Simulation summary

We ran PBEsol on monoclinic MgCdSSe in Cm and found that its unit cell volume (24 atoms) is 608.5 Å³ and its volume per atom is 25.35 Å³.